Task: estimate the r2SCAN meta-GGA result for InGaZr2Te2 [P-4m2].
Answer: cell volume V (6 atoms) 138.6 Å³

Task: estimate the r2SCAN meta-GGA result for YPt2Ge2 [P4/nmm].
Answer: unit cell volume 184.4 Å³ and number of atoms in the cell 10

Task: estimate the r2SCAN+D3(BJ) result for 1T-SnSe2 [P-3m1].
Answer: unit cell volume 78.90 Å³ and number of atoms in the cell 3

Q: What does r2SCAN meta-GGA give for Li3TmZn5 [P-3m1]?
A: The unit cell volume is 285.3 Å³ and the number of formula units Z is 2.

Q: What does PET-OMATPES (a learned potential that was trained on r2SCAN), at its own relaxed structure and not DFT's give for Ni4B3 [Pnma]?
A: The unit cell volume (28 atoms) is 229.3 Å³ and the volume per atom is 8.190 Å³.

Q: What does r2SCAN meta-GGA give for BaZn2S3 [Pca21]?
A: The unit cell volume is 1747 Å³ and the number of formula units Z is 12.

Task: estimate the MS-B86bl result for Al6P5Sb [P3m1].
Answer: cell volume (12 atoms) 266.6 Å³ and volume per atom 22.21 Å³

Q: What does r2SCAN meta-GGA give for Zr3Nb2WC6 [C2/m]?
A: The conventional cell volume (24 atoms) is 284.6 Å³.

Q: What does r2SCAN+U give for NiAu2ZrO4 [C2/m]?
A: The unit cell volume (16 atoms) is 215.7 Å³.

Task: estimate the optB88-vdW result for rhombohedral BiAlO3 [R3c].
Answer: unit cell volume (hexagonal axes, Z = 6) 345.3 Å³

Q: What does PET-OMAD-S (machine-learned potential) give for Zr2GaBi [Amm2]?
A: The cell volume V (8 atoms) is 172.2 Å³.

Q: What does MACE-MPA-0 (machine-learned potential) give for TaTiSi2 [R-3m]?
A: The volume of the conventional unit cell (hexagonal axes) is 195.8 Å³ and the number of atoms in the cell is 12.

Task: estimate the SevenNet-0 (machine-learned potential) result for Sc4GaN5 [Immm].
Answer: unit-cell volume 222.4 Å³, number of atoms in the cell 20 and volume per atom 11.12 Å³

Task: estimate the PET-OMat-S (machine-learned potential) result for Pd8AgZn2 [Immm].
Answer: unit cell volume (22 atoms) 346.0 Å³

Q: What does DFT (PBE) give for Hf5N5O2 [C2/m]?
A: The unit cell volume is 280.5 Å³, the number of atoms in the cell is 24 and the volume per atom is 11.69 Å³.

Task: estimate the r2SCAN meta-GGA result for Ba2Sc2Si2O [I4/mmm].
Answer: conventional cell volume (14 atoms) 345.9 Å³